Computed values

Compound	Space group	Method	Volume [Å³/atom]
BaZn9Al4	I4/mcm	DFT (r2SCAN)	17.0